{"compound": "GdH3", "space_group": "P-3c1", "method": "r2SCAN shifted to the HSE06 gap", "static index of refraction (electronic only)": 2.59, "optical permittivity ε_opt": 6.72, "optical constant n at 589 nm": 3.01, "Δn (long-wavelength limit)": 0.082, "optical anisotropy Δn (589 nm)": 0.099, "energy at which direct absorption first reaches 1 per micrometre [eV]": 2.13}
{"compound": "tin tetrafluoride", "space_group": "I4_1/amd, no. 141", "method": "r2SCAN shifted to the HSE06 gap", "static index of refraction (electronic only)": 1.56, "optical permittivity ε_opt": 2.42, "optical constant n at 589 nm": 1.57, "Δn (long-wavelength limit)": 0.033, "optical anisotropy Δn (589 nm)": 0.033, "Abbe's number": 66}